Calculated properties

crystal & space group & functional & result \\
\hline
Rb3TlO3 & C2/m & r2SCAN + spin-orbit coupling & spin-orbit-induced spin splitting in the valence band 0.00 meV; spin-splitting coefficient α_VB 0.00 eV Å; conduction band spin-splitting energy 0.00 meV; coefficient α of the linear-in-k spin splitting in the conduction band 0.00 eV Å \\
AgBa₂N & R3m, rhombohedral & r2SCAN + spin-orbit coupling & spin-orbit-induced spin splitting in the valence band 110 meV; conduction band spin-splitting energy 0.00 meV \\